Simulation summary

Compound & Symmetry & Functional & Result & measured \\
\hline
Rb$_2$SrTa$_2$O$_7$ & #139 & r²SCAN & D$_{calc}$ 6.74 g/cm³; formation energy with respect to competing phases -51 meV per atom; cohesion energy 6.24 eV atom⁻¹ & - \\
NdFe4Sb12 & Im-3 & r²SCAN & D$_{calc}$ 7.86 g/cm³; formation energy with respect to competing phases 62 meV per atom; DOS at E$_F$ 0.21 per eV per atom & - \\
B8 MgTe & - & r2SCAN+rVV10 & D$_{calc}$ 4.85 g/cm³; formation energy with respect to competing phases 23 meV per atom; cohesion energy 3.17 eV atom⁻¹ & MgTe (phase not stated): cohesive energy 571 kJ/mol (heats of formation); MgTe (wurtzite, P63mc): density 3.85 g/cm³ \\
Sr2CoMoO6 & P21/c & r2SCAN+U & D$_{calc}$ 5.71 g/cm³; formation energy with respect to competing phases -27 meV per atom & - \\